{"compound": "Mg2Cd3ZnO6", "space_group": "P2/m", "system": "-1% uniaxial strain along [010]", "method": "revTPSS", "theoretical minimum direct energy gap [eV]": 0.770}
{"compound": "Cmcm Sr3Sn2O7(100) on I4/mmm Ba2ZrO4(001)", "method": "r2SCAN+rVV10", "interfacial work of separation [J/m²]": 1.64, "shortest interfacial contact distance [angstrom]": 2.50, "interface dipole potential step ΔV [eV]": 0.415}
{"compound": "La2InGe2", "space_group": "P4/mbm", "method": "r²SCAN", "Im ε_inter at ħω = 0.5 eV": 18, "Im ε_inter at ħω = 0.75 eV": 21, "Im ε_inter at ħω = 1 eV": 27, "Im ε_inter at ħω = 1.25 eV": 36, "Im ε_inter at ħω = 1.5 eV": 30, "Im ε_inter at ħω = 2 eV": 23}
{"compound": "Zn2Ni11O13", "space_group": "Immm, No. 71", "system": "(011) surface, half a layer of Zn termination above O, Ni, O, Ni, O, Ni, O and Zn and, on the other side, half a layer of Zn termination above O, Ni, O, Ni, O, Ni, O and Ni", "method": "r2SCAN+U", "surface energy averaged over both terminations [J/m²]": 1.28, "occupied surface-state level above the bulk VBM [eV]": 0.45, "unoccupied surface-state position below the conduction band edge [eV]": 0.73, "mean direction-averaged surface stress (tensile positive) [N/m]": 2.5}
{"compound": "DyAsTe", "space_group": "Pnma", "method": "r²SCAN", "largest ωLO among the polar modes [cm⁻¹]": 174}
{"compound": "monoclinic PbTi3O7(001) on tetragonal TeO2(110)", "method": "r2SCAN+rVV10", "interfacial work of separation [J/m²]": 0.95, "shortest interfacial contact distance [angstrom]": 1.88, "interface dipole potential step ΔV [eV]": 0.47}
{"compound": "La2MgGaN", "space_group": "P4/mmm", "method": "r²SCAN", "density of states at the Fermi level [per eV per atom]": 0.27}
{"compound": "ScPd8Sb2", "space_group": "Immm, No. 71", "method": "r²SCAN", "mean Bader charge on scandium atoms [e]": 1.67, "mean Bader charge on palladium atoms [e]": -0.36, "mean Bader charge on antimony atoms [e]": 0.59}
{"compound": "Rb3GeCl7", "space_group": "P4/mbm, No. 127", "method": "r2SCAN+rVV10 shifted to the HSE06 gap", "long-wavelength limit of the optical refractive index n∞": 1.71, "ε_inf": 2.93, "refractive index at 589 nm": 1.74, "zero-frequency electronic birefringence Δn(0)": 0.003, "birefringence Δn at 589 nm": 0.003, "Abbe value": 31}
{"compound": "Na2LuMoO4(PO4)", "space_group": "Ibca, No. 73", "system": "Nb_Mo defect", "method": "r2SCAN with HSE06 band edges", "remark": "further charges may be stable", "E(0/-) - E_VBM [eV]": 2.09, "E_CBM - E(0/-) [eV]": 3.62}
{"compound": "NaSmTe2", "space_group": "R-3m, No. 166", "method": "r2SCAN + SOC", "remark": "The undoped crystal's own electrons and holes change the coefficient by 10 μV/K or more up to 10¹⁸ per cm³ at 900 K, and the second set's often at heavier doping and lower temperature too. Those values hang on the gap, and on giving electrons and holes the same relaxation time. r2SCAN usually makes a gap too narrow. In the DFT code and without spin-orbit coupling, HSE06 gives these bands a gap of 1.72 eV", "ratio of a-axis electrical conductivity to relaxation time at 600 K without doping [×10¹⁸ per Ω m s]": 0.00017, "ratio of a-axis electrical conductivity to relaxation time at 900 K without doping [×10¹⁸ per Ω m s]": 0.012, "undoped electrical conductivity over relaxation time along the c axis at 600 K [×10¹⁸ per Ω m s]": 8.8e-05, "undoped electrical conductivity over relaxation time along the c axis at 900 K [×10¹⁸ per Ω m s]": 0.0063}
{"compound": "Cd2SiGePAs3", "space_group": "P1", "method": "GGA-PBEsol", "compression modulus [GPa]": 68}